Computed values

| compound | symmetry | functional | result |
|---|---|---|---|
| CrB-type YSi | Cmcm | r²SCAN | average atomic basin volume of yttrium from Bader analysis 16.8 Å^3; average atomic basin volume of silicon from Bader analysis 26.7 Å^3 |
| Ca2MgAg5 | I4/mmm | r²SCAN | average atomic basin volume of calcium from Bader analysis 14.5 Å^3; average atomic basin volume of magnesium from Bader analysis 7.2 Å^3; average atomic basin volume of silver from Bader analysis 26.6 Å^3 |
| Ca4Mg3In | R-3m | r²SCAN | average atomic basin volume of calcium from Bader analysis 17.5 Å^3; average atomic basin volume of magnesium from Bader analysis 39.6 Å^3; average atomic basin volume of indium from Bader analysis 53.1 Å^3 |
| triclinic sodium copper neptunium telluride Na2Cu2NpTe4 | P-1, no. 2 | r²SCAN+rVV10 | average atomic basin volume of sodium from Bader analysis 10.6 Å^3; average atomic basin volume of copper from Bader analysis 15.6 Å^3; average atomic basin volume of neptunium from Bader analysis 21.6 Å^3; average atomic basin volume of tellurium from Bader analysis 42.4 Å^3 |